First-principles data

TiMnIrSn (F-43m) was studied in DFT-PBEsol, where its cell volume V (16 atoms) equals 233.8 Å³. SnSi4C3Ge2 (R3m) was studied in optB88-vdW, where its cell volume V (hexagonal axes, 30 atoms) equals 469.0 Å³ and its volume per atom equals 15.63 Å³. Within DFT (r2SCAN), MgNbPt2 (Fm-3m) is found to have a cell volume V (16 atoms) of 262.7 Å³. Ca2AuO2Br (R-3m) was studied in DFT-PBEsol, where its cell volume V (hexagonal axes) equals 350.1 Å³ and its number of atoms in the cell equals 18. CoPdZn10 (C2/m) was studied in DFT (LDA), where its cell volume V equals 299.9 Å³ and its number of atoms in the cell equals 24. LaY2Cu (P4mm) was studied in SevenNet-l3i5 (machine-learned potential), where its cell volume V (4 atoms) equals 115.0 Å³. Ca2Pd2Mg (Immm) was studied in MACE-MPA-0 (machine-learned potential), where its cell volume V equals 231.1 Å³ and its number of atoms in the cell equals 10. BaMgHg2Al2 (P-3m1) was studied in DFT-PBEsol, where its cell volume V equals 145.6 Å³ and its number of atoms in the cell equals 6. Within DFT (r2SCAN), KIr2B2 (I4/mmm) is found to have a cell volume V (10 atoms) of 182.1 Å³. NbCo2As3 (P-6m2) was studied in r2SCAN+rVV10, where its cell volume V (Z = 1) equals 88.50 Å³. Within r2SCAN+D3(BJ)-ATM, BaSr2Sc2O6 (I4/mmm) is found to have a cell volume V (22 atoms) of 344.3 Å³. cubic K2SiF6 (Fm-3m) was studied in vdW-DF-cx, where its cell volume V equals 535.0 Å³, its number of formula units Z equals 4 and its volume per atom equals 14.86 Å³. Within AM05, LaHgAl3 (I4mm) is found to have a cell volume V of 212.3 Å³ and a number of formula units Z of 2. titanium orthosilicate (TiSiO4) (Cmmm) was studied in CHGNet 0.3.0 (machine-learned potential), where its cell volume V equals 111.4 Å³ and its number of atoms in the cell equals 12. Within r2SCAN+rVV10, CuSeO4·5H2O (P-1) is found to have a cell volume V of 365.4 Å³, a number of atoms in the cell of 42 and a volume per atom of 8.700 Å³. Cs2Cd3Te4 (Ibam) was studied in r2SCANh, where its cell volume V (Z = 4) equals 1417 Å³. Ag2PdO2 (Immm) was studied in PW91, where its cell volume V (10 atoms) equals 141.8 Å³. Within DFT-PBEsol, CsHClF (Ima2) is found to have a cell volume V (16 atoms) of 386.0 Å³ and a volume per atom of 24.12 Å³. Within DFT (r2SCAN), Tm2Cu2O5 (Pna21) is found to have a cell volume V of 450.7 Å³ and a number of formula units Z of 4. Within r2SCAN+rVV10, LiAuPo (P63/mmc) is found to have a cell volume V (6 atoms) of 150.1 Å³. Within PET-OMAD-S (machine-learned potential), zinc aluminum selenide (ZnAl2Se4) (C2) is found to have a cell volume V of 329.5 Å³ and a number of atoms in the cell of 14. WAl8 (I4/mmm) was studied in EAM (force field) (remark: doubtful: it relaxed to a cell whose proportions differ from the given one's by over 8%), where its cell volume V (18 atoms) equals 298.9 Å³. yttrium tungstate (Y2W3O12) (C2/c) was studied in hybrid DFT (HSE06), where its cell volume V (Z = 4) equals 923.4 Å³ and its volume per atom equals 13.58 Å³. Within r2SCAN+U, FeRhO3 (R3c) is found to have a cell volume V (hexagonal axes, 30 atoms) of 311.7 Å³. SrGaP2O8 (C2/m) was studied in DFT-PBEsol, where its cell volume V (Z = 2) equals 304.2 Å³ and its volume per atom equals 12.68 Å³. Within rev-vdW-DF2, Lu3TlAs2S2 (R-3m) is found to have a cell volume V (hexagonal axes, Z = 3) of 572.4 Å³. Within hybrid DFT (HSE06), Ni3Ag (Pm-3m) is found to have a cell volume V (4 atoms) of 50.03 Å³. Co2Ag3Al3 (Cm) was studied in DFT-PBEsol, where its cell volume V (16 atoms) equals 223.7 Å³. Within DFT (r2SCAN), Ca3Rh6Sn5 (Pmmn) is found to have a cell volume V (28 atoms) of 579.0 Å³. Within r2SCAN+SOC, BaMg2Si2 (I4/mmm) is found to have a cell volume V of 238.5 Å³ and a number of formula units Z of 2. Within rev-vdW-DF2, BiN9 (R-3) is found to have a cell volume V (hexagonal axes, Z = 6) of 836.2 Å³. Within DFT-PBE, CaReB4 (Cmmm) is found to have a cell volume V of 249.1 Å³ and a number of formula units Z of 4.